Simulation summary

| formula | space group | method | result |
|---|---|---|---|
| LaYTi2O6 | P4/mmm | DFT (PBEsol) | unit cell volume 116.3 Å³; number of atoms in the cell 10 |
| NiSn4 | Fmmm | DFT (PBEsol) | unit cell volume (Z = 4) 465.0 Å³ |
| AlGaAg2Se4 | No. 82 | HSEsol | unit cell volume 385.0 Å³; number of atoms in the cell 16 |
| Ag3Te2 | No. 12 | HSE06 hybrid DFT | unit cell volume (20 atoms) 528.2 Å³ |
| C4H9Cl2F3O3PSeSb | No. 14 | HSE06+D3(BJ) | unit cell volume (96 atoms) 1359 Å³ |
| IrNb2Te6 | No. 12 | r2SCAN+rVV10 | unit cell volume 479.2 Å³; number of atoms in the cell 18 |
| ZrZn2O4 | No. 55 | r2SCAN meta-GGA | unit cell volume 165.6 Å³; number of formula units Z 2; volume per atom 11.83 Å³ |
| Pt6VMg | No. 225 | r2SCAN meta-GGA | unit cell volume (32 atoms) 476.5 Å³; volume per atom 14.89 Å³ |
| Pb2SbTaO6 | No. 225 | SevenNet-l3i5 (machine-learned potential) | unit cell volume (Z = 4) 611.2 Å³ |
| Ba4OCl6 | P63mc | r2SCAN+rVV10 | unit cell volume (Z = 2) 644.4 Å³ |
| Be3K4O5 | No. 15 | r2SCAN meta-GGA | unit cell volume 702.2 Å³; number of atoms in the cell 48 |
| TaSe2 | P63/mmc | vdW-DF-cx | unit cell volume (Z = 2) 127.4 Å³ |
| Rh2MgGe2O8 | No. 44 | r2SCAN+U | unit cell volume (Z = 2) 293.5 Å³; volume per atom 11.29 Å³ |
| zinc metaarsenite (ZnAs2O4) | No. 135 | HSE06 hybrid DFT | unit cell volume 406.8 Å³; number of atoms in the cell 28 |
| ZnFe6Si | No. 10 | DFT-LDA | unit cell volume 88.05 Å³; number of atoms in the cell 8 |
| HgTlCsS2 | No. 13 | r2SCAN+rVV10 | unit cell volume (10 atoms) 316.0 Å³ |
| α-NaFeO2-type HfSrN2 | - | DFT-LDA | unit cell volume (hexagonal axes) 164.0 Å³; number of formula units Z 3 |
| Cd4RbP2As | No. 123 | r2SCAN meta-GGA | unit cell volume (Z = 1) 209.9 Å³ |
| Pt2Ba2S | No. 166 | HSE06 hybrid DFT | unit cell volume (hexagonal axes, Z = 3) 427.5 Å³ |
| Al8Ga8SbAs8P7 | No. 1 | r2SCANh | unit cell volume 702.1 Å³; number of atoms in the cell 32 |
| tantalum monosulfide (TaS) | No. 194 | DFT (PBEsol) | unit cell volume 59.81 Å³; number of formula units Z 2; volume per atom 14.95 Å³ |
| defect chalcopyrite cadmium indium telluride | No. 82 | AM05 | unit cell volume (14 atoms) 497.4 Å³; volume per atom 35.53 Å³ |
| SnGe2Si5 | No. 121 | HSE06 hybrid DFT | unit cell volume 357.3 Å³; number of atoms in the cell 16 |
| Sc18CsAs12Te9 | No. 189 | r2SCAN meta-GGA | unit cell volume 1052 Å³; number of atoms in the cell 40; volume per atom 26.30 Å³ |